First-principles data

r²SCAN run on Si (001) covered by Ta2Si, with segregated Sn finished: interface energy = 1.50 J/m²